DFT results

Task: estimate the r2SCAN+rVV10 result for Y$_6$BiAs$_3$P$_2$ [C2/m, #12].
Answer: Re(ε) at 633 nm 7.9 and imaginary part of the relative permittivity at 633 nm 10